First-principles data

According to evGW@r2SCAN, Pb2AlTaO6 (P4/mmm) has a strong optical absorption onset E_onset at 10 μm⁻¹ of 5.089 eV, a R at 589 nm of 16.05 %, a RI at 589 nm of 2.336, a k (589 nm) of 0.000, a RI at 193 nm of 3.487 and a k (193 nm) of 1.492.
According to GGA-PBEsol, tetragonal HfCdN₂ (I4₁/amd) has a strong optical absorption onset E_onset at 10 μm⁻¹ of 2.662 eV, a R at 589 nm of 31.81 %, a RI at 589 nm of 3.578, a k (589 nm) of 0.172, a RI at 193 nm of 2.643 and a k (193 nm) of 1.649.
At the r2SCAN+rVV10 level, trigonal InSbSSe₂ (P3m1) shows a strong optical absorption onset E_onset at 10 μm⁻¹ of 1.753 eV, a R at 589 nm of 48.15 %, a RI at 589 nm of 4.596, a k (589 nm) of 2.035, a RI at 193 nm of 1.086 and a k (193 nm) of 1.620.
According to PBE0, chalcopyrite CGSe (I4̄2d) has a strong optical absorption onset E_onset at 10 μm⁻¹ of 3.057 eV, a R at 589 nm of 26.38 %, a RI at 589 nm of 3.108, a k (589 nm) of 0.106, a RI at 193 nm of 2.870 and a k (193 nm) of 1.596. Experimentally, CuGaSe2 (I-42d) has a refractive index of 2.97 (single crystal, at 810 nm).
According to GW (G₀W₀@r2SCAN), orthorhombic MoLaN₃ (Ama2) has a strong optical absorption onset E_onset at 10 μm⁻¹ of 2.834 eV, a R at 589 nm of 25.63 %, a RI at 589 nm of 3.048, a k (589 nm) of 0.090, a RI at 193 nm of 2.357 and a k (193 nm) of 1.734.
According to r²SCAN, cubic RbCs₂SbF₆ (Fm3̄m) has a strong optical absorption onset E_onset at 10 μm⁻¹ of 4.462 eV, a R at 589 nm of 5.732 %, a RI at 589 nm of 1.629, a k (589 nm) of 0.000, a RI at 193 nm of 1.494 and a k (193 nm) of 0.013.
At the HSE level, rhombohedral Al₂GaB₂P₅ (R3m) shows a strong optical absorption onset E_onset at 10 μm⁻¹ of 3.604 eV, a R at 589 nm of 25.90 %, a RI at 589 nm of 3.073, a k (589 nm) of 0.002, a RI at 193 nm of 2.610 and a k (193 nm) of 3.492.
At the GGA-PBEsol level, monoclinic Pb₂SnCd₃Na₃K₃S₁₂ (C2) (remark: doubtful: it relaxed to a cell whose proportions differ from the given one's by over 8%) shows a strong optical absorption onset E_onset at 10 μm⁻¹ of 1.959 eV, a R at 589 nm of 26.85 %, a RI at 589 nm of 2.866, a k (589 nm) of 0.852, a RI at 193 nm of 1.953 and a k (193 nm) of 1.593.
According to DD-r2SCANH, monoclinic TiK₂Br₄I₂ (C2/m) (at 3 GPa) has a strong optical absorption onset E_onset at 10 μm⁻¹ of 2.653 eV, a R at 589 nm of 18.07 %, a RI at 589 nm of 2.479, a k (589 nm) of 0.000, a RI at 193 nm of 1.876 and a k (193 nm) of 0.374.
According to r²SCAN, monoclinic AlLaSe₂ (Cm) (at 3 GPa) has a strong optical absorption onset E_onset at 10 μm⁻¹ of 1.392 eV, a R at 589 nm of 43.20 %, a RI at 589 nm of 3.990, a k (589 nm) of 1.789, a RI at 193 nm of 2.036 and a k (193 nm) of 2.210.
At the r2SCAN-L level, triclinic magnesium diarsenate (P1̄) shows a strong optical absorption onset E_onset at 10 μm⁻¹ of 4.704 eV, a R at 589 nm of 8.836 %, a RI at 589 nm of 1.846, a k (589 nm) of 0.000, a RI at 193 nm of 1.875 and a k (193 nm) of 0.487.
At the r2SCAN+rVV10 level, Pb3CdSe4 (Amm2) (at 2 GPa) shows a strong optical absorption onset E_onset at 10 μm⁻¹ of 1.709 eV, a R at 589 nm of 48.06 %, a RI at 589 nm of 4.927, a RI at 193 nm of 1.078 and a k (193 nm) of 1.901.
According to GGA-PBEsol, tetragonal NbHf₂AlO₈ (I4̄m2) ((001) in-plane biaxial strain of -1.6%) has a strong optical absorption onset E_onset at 10 μm⁻¹ of 4.088 eV, a R at 589 nm of 14.33 %, a RI at 589 nm of 2.218, a k (589 nm) of 0.000, a RI at 193 nm of 2.535 and a k (193 nm) of 1.025.
According to GGA-PBEsol, trigonal SnCd₃Pb₂S₆ (P3m1) (in the Pb₂Cd₃SnSe₆ lattice) (remark: doubtful: this method may have relaxed the cell to another structure than the given one) has a strong optical absorption onset E_onset at 10 μm⁻¹ of 1.359 eV, a R at 589 nm of 44.98 %, a RI at 589 nm of 4.459, a k (589 nm) of 1.618, a RI at 193 nm of 1.198 and a k (193 nm) of 1.376.
According to HSE, monoclinic ordered Sn₀.₇₅Ge₀.₂₅Te (P2/c) has a strong optical absorption onset E_onset at 10 μm⁻¹ of 0.906 eV, a R at 589 nm of 72.30 %, a RI at 589 nm of 4.116, a k (589 nm) of 5.768, a RI at 193 nm of 1.337 and a k (193 nm) of 1.659.
According to HSE, tetragonal Cu₂CaGeS₄ (I4̄2m) has a strong optical absorption onset E_onset at 10 μm⁻¹ of 3.372 eV, a R at 589 nm of 18.29 %, a RI at 589 nm of 2.494, a RI at 193 nm of 2.368 and a k (193 nm) of 1.478.